Simulation summary

intermetallic Sr$_{2}$PdAu$_{3}$Al$_{4}$ [P$\bar{4}$m2] by PBEsol+SOC → plasma frequency along the a axis 5.0 eV, c-axis plasma frequency 3.0 eV
Sr$_{2}$AlSi$_{3}$ (strontium aluminum silicide) [Imm2] by DFT (r2SCAN) → ħω_p 3.9 eV, r.m.s. band velocity at the Fermi level 0.63 ×10⁶ m/s, logarithmic moment ω$_{ln}$ of the Eliashberg function 18 meV, Allen–Dynes root-mean-square phonon frequency ω$_{2}$ 24 meV, electron-phonon coupling constant λ times mean square phonon energy 280 meV², phonon energy ħω where cumulative λ(ω) reaches λ/2 19 meV